Ba2Ti3Ir4O18 [#14] was studied in r2SCAN, where its volume equals 12.1 Å³ per atom.
orthorhombic SnS(100) on a tetragonal PbTiO3(210) substrate was studied in r2SCAN+rVV10, where its work of separation equals 0.64 J/m², its shortest distance across equals 2.65 Å and its interface dipole equals -0.34 eV.
The (201) surface of Zr6ZnO [P-1] was studied in r2SCAN (remark: perhaps lowered by a distortion), where its surface energy equals 1.68 J/m².
RbLiTeI6 [P312] was studied in r2SCAN+rVV10, where its energy above hull equals 67 meV/atom, its cohesive energy equals 2.25 eV/atom, its density equals 4.17 g/cm³ and its formation energy with spin-orbit coupling equals -0.716 eV/atom.